Simulation summary

We ran PBEsol+DMFT on TaNiP in P63/mmc and found that its electronic heat capacity coefficient γ is 2.490 mJ/(mol K²).

When ZrCo3B in Pm-3m is calculated with PBEsol+DMFT, the electronic heat capacity coefficient γ is 2.195 mJ/(mol K²).

When Mg2La2Pd in I4/mmm is calculated with PBEsol+DMFT, the electronic heat capacity coefficient γ is 9.205 mJ/(mol K²).

When the (001) surface of YNi4P2 in P42/mnm (3.6 Å film) is calculated with PBEsol+DMFT, the electronic heat capacity coefficient γ is 15.925 mJ/(mol K²).

We ran PBEsol+DMFT on Co2Pt2Cu3 in R3m and found that its electronic heat capacity coefficient γ is 117.32 mJ/(mol K²).

We ran PBEsol+DMFT on HfNbSn in I4/mmm and found that its electronic heat capacity coefficient γ is 4.125 mJ/(mol K²).

We ran PBEsol+DMFT on Ta3WFe2 in P4/mmm and found that its electronic heat capacity coefficient γ is 21.660 mJ/(mol K²).

When La2Ru2GeSi in P4mm is calculated with PBEsol+DMFT, the electronic heat capacity coefficient γ is 10.776 mJ/(mol K²).